monoclinic TiP4O12 in C2/c, No. 15 / r2SCAN / electron density-of-states effective mass 15 m₀ / electron effective density of states (Nc) at 300 K 1.4e+21 cm^-3 / ΔE to next CB 0.00 eV / valence-band hole effective mass 41 m₀ / hole DOS effective mass 19 m₀ / effective density of states for holes at T = 300 K 2.1e+21 cm^-3
orthorhombic La3YV4O16 in C222, No. 21 / r2SCAN / electron density-of-states effective mass 1.3 m₀ / electron effective density of states (Nc) at 300 K 3.6e+19 cm^-3 / ΔE to next CB 0.29 eV / valence-band hole effective mass 3.4 m₀ / hole DOS effective mass 9.5 m₀ / effective density of states for holes at T = 300 K 7.4e+20 cm^-3
LiCa2InO4 in P2/m / r2SCAN / electron density-of-states effective mass 0.37 m₀ / electron effective density of states (Nc) at 300 K 5.8e+18 cm^-3 / ΔE to next CB 1.96 eV / valence-band hole effective mass 2.5 m₀ / hole DOS effective mass 7.9 m₀ / effective density of states for holes at T = 300 K 5.5e+20 cm^-3
trigonal SrRh2P2 in P3221, No. 154 / r2SCAN / electron density-of-states effective mass 0.46 m₀ / electron effective density of states (Nc) at 300 K 7.9e+18 cm^-3 / ΔE to next CB 0.22 eV / valence-band hole effective mass 0.83 m₀ / hole DOS effective mass 3.8 m₀ / effective density of states for holes at T = 300 K 1.9e+20 cm^-3
Mg(HF2)2 in Fddd / r2SCAN / electron density-of-states effective mass 0.53 m₀ / electron effective density of states (Nc) at 300 K 9.6e+18 cm^-3 / ΔE to next CB 4.56 eV / valence-band hole effective mass 6.5 m₀ / hole DOS effective mass 9.2 m₀ / effective density of states for holes at T = 300 K 7e+20 cm^-3
triclinic C7H7Cl2CuNO in P-1, No. 2 / r²SCAN+rVV10 / electron density-of-states effective mass 14 m₀ / electron effective density of states (Nc) at 300 K 1.3e+21 cm^-3 / energy difference from the first conduction band to the next with the same spin 0.00 eV / energy of the opposite-spin conduction band minimum above the CBM 0.36 eV / valence-band hole effective mass 19 m₀ / hole DOS effective mass 10 m₀
CaInF5 in Immm / r2SCAN / electron density-of-states effective mass 0.61 m₀ / electron effective density of states (Nc) at 300 K 1.2e+19 cm^-3 / ΔE to next CB 3.10 eV / valence-band hole effective mass 2.7 m₀ / hole DOS effective mass 7.6 m₀ / effective density of states for holes at T = 300 K 5.3e+20 cm^-3
TlCuZrSe3 in Cmcm / r2SCAN / electron density-of-states effective mass 1.2 m₀ / electron effective density of states (Nc) at 300 K 3.3e+19 cm^-3 / ΔE to next CB 0.00 eV / valence-band hole effective mass 0.51 m₀ / hole DOS effective mass 1.2 m₀ / effective density of states for holes at T = 300 K 3.2e+19 cm^-3
CsBaPuCl6 in P-31c / r²SCAN+rVV10 / electron density-of-states effective mass 18 m₀ / electron effective density of states (Nc) at 300 K 1.9e+21 cm^-3 / energy difference from the first conduction band to the next with the same spin 0.00 eV / energy of the opposite-spin conduction band minimum above the CBM 1.64 eV / hole DOS effective mass 23 m₀ / effective density of states for holes at T = 300 K 2.7e+21 cm^-3
tetragonal Na4SbO5 in I4, No. 79 / r2SCAN / electron density-of-states effective mass 1.9 m₀ / electron effective density of states (Nc) at 300 K 6.8e+19 cm^-3 / energy difference from the first conduction band to the next with the same spin 3.11 eV / energy of the opposite-spin conduction band minimum above the CBM 2.98 eV / valence-band hole effective mass 3.9 m₀ / hole DOS effective mass 4.0 m₀
NaLaCdBr6 in P-31c / r²SCAN+rVV10 / electron density-of-states effective mass 0.81 m₀ / electron effective density of states (Nc) at 300 K 1.8e+19 cm^-3 / ΔE to next CB 0.03 eV / valence-band hole effective mass 4.7 m₀ / hole DOS effective mass 8.6 m₀ / effective density of states for holes at T = 300 K 6.4e+20 cm^-3
orthorhombic Na3Ba2SrBiSb2 in Amm2, No. 38 / r²SCAN+rVV10 / electron density-of-states effective mass 0.45 m₀ / electron effective density of states (Nc) at 300 K 7.6e+18 cm^-3 / ΔE to next CB 0.16 eV / valence-band hole effective mass 0.53 m₀ / hole DOS effective mass 0.65 m₀ / effective density of states for holes at T = 300 K 1.3e+19 cm^-3
K2PtCl6-type Rb2ZrCl6 / r²SCAN+rVV10 / electron density-of-states effective mass 9.7 m₀ / electron effective density of states (Nc) at 300 K 7.6e+20 cm^-3 / ΔE to next CB 0.00 eV / valence-band hole effective mass 2.0 m₀ / hole DOS effective mass 7.7 m₀ / effective density of states for holes at T = 300 K 5.4e+20 cm^-3
triclinic NaNpO2(AsO4) in P-1, No. 2 / r2SCAN / electron density-of-states effective mass 2.6 m₀ / electron effective density of states (Nc) at 300 K 1.1e+20 cm^-3 / energy difference from the first conduction band to the next with the same spin 0.06 eV / energy of the opposite-spin conduction band minimum above the CBM 0.25 eV / hole DOS effective mass 24 m₀ / effective density of states for holes at T = 300 K 3e+21 cm^-3
tetragonal Cs2SrH4 in I4/mmm, No. 139 / r²SCAN+rVV10 / electron density-of-states effective mass 2.9 m₀ / electron effective density of states (Nc) at 300 K 1.2e+20 cm^-3 / ΔE to next CB 0.87 eV / valence-band hole effective mass 1.6 m₀ / hole DOS effective mass 3.8 m₀ / effective density of states for holes at T = 300 K 1.9e+20 cm^-3
K2Pb3Cl8 in C2/m / r²SCAN+rVV10 / electron density-of-states effective mass 0.71 m₀ / electron effective density of states (Nc) at 300 K 1.5e+19 cm^-3 / ΔE to next CB 0.79 eV / valence-band hole effective mass 4.6 m₀ / hole DOS effective mass 6.3 m₀ / effective density of states for holes at T = 300 K 3.9e+20 cm^-3
triclinic C2H12F6N2O6P2U2 in P-1, No. 2 / r²SCAN+rVV10 / electron density-of-states effective mass 19 m₀ / electron effective density of states (Nc) at 300 K 2.1e+21 cm^-3 / energy difference from the first conduction band to the next with the same spin 0.01 eV / energy of the opposite-spin conduction band minimum above the CBM 0.95 eV / valence-band hole effective mass 24 m₀ / intralayer hole effective mass 16 m₀
hexagonal Na6MnO4 in P63mc, No. 186 / r²SCAN+U / electron density-of-states effective mass 0.19 m₀ / electron effective density of states (Nc) at 300 K 2.1e+18 cm^-3 / energy difference from the first conduction band to the next with the same spin 2.94 eV / energy of the opposite-spin conduction band minimum above the CBM 0.30 eV / valence-band hole effective mass 22 m₀ / hole DOS effective mass 26 m₀
triclinic C10H16Cu3N10Zn in P-1, No. 2 / r²SCAN+rVV10 / electron density-of-states effective mass 8.0 m₀ / electron effective density of states (Nc) at 300 K 5.6e+20 cm^-3 / energy difference from the first conduction band to the next with the same spin 0.35 eV / energy of the opposite-spin conduction band minimum above the CBM 1.27 eV / valence-band hole effective mass 41 m₀ / hole DOS effective mass 8.0 m₀
K2BaPa2O7 in I4/mmm / r2SCAN / electron density-of-states effective mass 12 m₀ / electron effective density of states (Nc) at 300 K 1.1e+21 cm^-3 / ΔE to next CB 0.00 eV / valence-band hole effective mass 4.6 m₀ / hole DOS effective mass 4.1 m₀ / effective density of states for holes at T = 300 K 2.1e+20 cm^-3
NaTeF5 in Pnma / r2SCAN / electron density-of-states effective mass 1.1 m₀ / electron effective density of states (Nc) at 300 K 2.9e+19 cm^-3 / ΔE to next CB 0.20 eV / valence-band hole effective mass 6.6 m₀ / hole DOS effective mass 6.7 m₀ / effective density of states for holes at T = 300 K 4.4e+20 cm^-3
monoclinic AgPd(SO4)2 in C2/m, No. 12 / r2SCAN / electron density-of-states effective mass 3.2 m₀ / electron effective density of states (Nc) at 300 K 1.5e+20 cm^-3 / energy difference from the first conduction band to the next with the same spin 0.51 eV / valence-band hole effective mass 1.7 m₀ / hole DOS effective mass 2.9 m₀ / effective density of states for holes at T = 300 K 1.3e+20 cm^-3
tetragonal CsBa2Al2F11 in I4/mmm, No. 139 / r2SCAN / electron density-of-states effective mass 0.60 m₀ / electron effective density of states (Nc) at 300 K 1.2e+19 cm^-3 / ΔE to next CB 0.71 eV / valence-band hole effective mass 4.5 m₀ / hole DOS effective mass 13 m₀ / effective density of states for holes at T = 300 K 1.2e+21 cm^-3
tetragonal Cu2FeSnS4 in I-42m, No. 121 / r2SCAN / electron density-of-states effective mass 1.9 m₀ / electron effective density of states (Nc) at 300 K 6.5e+19 cm^-3 / energy difference from the first conduction band to the next with the same spin 0.13 eV / valence-band hole effective mass 1.5 m₀ / hole DOS effective mass 3.6 m₀ / effective density of states for holes at T = 300 K 1.7e+20 cm^-3